| Crystal | Symmetry | Theory | Remark | Magnetic moment [μB per formula unit] |
|---|---|---|---|---|
| BaMg2Ga2N4 | No. 8 | r2SCAN | - | 0.00 |
| MnPdNi | No. 12 | r2SCAN | another spin order may be lower | 4.94 |
| D022 Ni3Al | - | r2SCAN | the magnetic order is undecided | 0.8 |
| LuHf3Ti2 | P-62m | r2SCAN | - | 0.00 |
| NaVF6 | No. 148 | r2SCAN+rVV10 | - | 0.00 |
| CrTa2O5N | No. 7 | r2SCAN+U | - | 0.00 |
| Na2SiP2 | No. 72 | r2SCAN | - | 0.00 |
| Cs2LiCu3F12 | R-3m | r2SCAN | - | 0.00 |
| C6H14Cl2MnN2O4 | No. 4 | r2SCAN+rVV10 | - | 0.00 |
| CrReO5 | No. 85 | r2SCAN+U | - | 0.00 |
| Dy2ScInO | No. 123 | r2SCAN | another spin order may be lower | 9.18 |
| KPF6 | No. 148 | r2SCAN | - | 0.00 |
| MnO(OH) | No. 4 | r2SCAN+U+rVV10 | - | 4.0 |
| CuCrTe2 | No. 164 | PBEsol | other calculations of this phase find no net moment | 3.11 |
| cubic Be3N2 | - | r2SCAN+rVV10 | - | 0.00 |
| Hf2N2Po | No. 11 | r2SCAN+rVV10 | - | 0.00 |
| NaBiTe2 | No. 166 | HSE06+D3 | - | 0.00 |
| CaPtSn2 | No. 71 | r2SCAN | - | 0.00 |
| CuMoCl4 | No. 14 | r2SCAN+U+rVV10 | - | 0.00 |
| Fe5Sb4 | Imm2 | r2SCAN | - | 11.92 |
| Ru2Co3Ag | P4/mmm | r2SCAN | another spin order may be lower | 6.42 |
| Na11Li3Co2O9 | P3 | PBE+U | another spin order may be lower | 6.0 |
| FeBr2 | P-3m1 | r2SCAN+rVV10 | in its own antiferromagnetic order | 0.00 |
| SnReCl6 | No. 163 | r2SCAN+rVV10 | - | 0.00 |